{"formula": "RbSm(CO₃)₂", "sg": "C2/c, No. 15", "case": "(001) surface plane, terminated by O over O and O, from the bulk band edges", "xc": "HSE06 hybrid DFT", "remark": "4f levels left out", "surface IP [eV]": 7.6}
{"formula": "Ba₃Al₄O₉", "sg": "P1̄, No. 2", "case": "(010) surface plane, terminated by Ba over O, from the bulk band edges", "xc": "r2SCAN meta-GGA", "surface IP [eV]": 4.4}